| compound | symmetry | case | theory | density of states N(E) averaged over approximately EF ± 0.4 eV [states/eV per atom] |
|---|---|---|---|---|
| Mg6Pd2Zn | P-3m1 | Sn substituting for Mg (next to 3 Mg, 3 Pd and 1 Zn), 1 in 24 | r2SCAN | 0.285 |